{"formula": "post-perovskite IrNaO3", "xc": "r2SCAN", "E_coh with spin-orbit coupling [eV/atom]": 4.42}
{"formula": "rubidium hexafluorohafnate", "sg": "No. 164", "xc": "r2SCAN", "E_coh with spin-orbit coupling [eV/atom]": 5.12}
{"formula": "beta-tungsten hexachloride", "xc": "r²SCAN+rVV10", "E_coh with spin-orbit coupling [eV/atom]": 3.35}